hybrid DFT (HSE06) gives Mo$_{5}$NbW$_{4}$ [P4/mmm, tetragonal] a calculated band gap of 0.00 eV.
DFT (r2SCAN) predicts that Al$_{2}$Sr$_{3}$As$_{3}$P [C2, monoclinic] has a calculated band gap of 1.60 eV.
hybrid DFT (HSE06) gives KGaPO$_{4}$F [Pna2$_{1}$, orthorhombic] a calculated band gap of 6.46 eV.
r²SCAN0 gives ZrHf$_{14}$FeO$_{32}$ [P1, triclinic] a calculated band gap of 2.37 eV.
hybrid DFT (HSE06) gives ZnVSi2O6 [C2/c] a calculated band gap of 2.52 eV.
hybrid DFT (HSE06) gives C3H2AgN3O2 [P21/c] a calculated band gap of 2.73 eV.
hybrid DFT (HSE06) gives La$_{4}$SiTeS$_{2}$ [P2/m, monoclinic] a calculated band gap of 0.00 eV.
hybrid DFT (HSE06) predicts that BaYb(CN2)Cl2 [Cm] has a calculated band gap of 2.77 eV.
hybrid DFT (HSE06) predicts that Zn$_{2}$AuNiSr [Cmcm, orthorhombic] has a calculated band gap of 0.00 eV.
hybrid DFT (HSE06) gives CeAm3As4 [Cmmm] a calculated band gap of 0.00 eV.
TASK predicts that ScGaAl2N4 [Cmmm] has a calculated band gap of 3.08 eV.
DFT (PBEsol) predicts that Ce2Li2O2TeS [Imma] has a calculated band gap of 0.00 eV.
DFT (PBEsol) predicts that RhLiNa$_{2}$H$_{6}$ [P-3m1, trigonal] (-1.6% biaxial strain in the (0001) plane) has a calculated band gap of 2.67 eV.
hybrid DFT (HSE06) gives the (010) surface of SnAuSbTe$_{3}$ [P2$_{1}$/m, monoclinic] (6.4 Å film) a calculated band gap of 0.89 eV.
hybrid DFT (HSE06) predicts that a random alloy of Ba$_{2}$YRu$_{0.5}$Ir$_{0.5}$O$_{6}$ [Fm-3m, cubic] has a calculated band gap of 1.56 eV.
DFT (r2SCAN) gives La3MoN5 [P4/ncc] (no spin) a calculated band gap of 1.33 eV.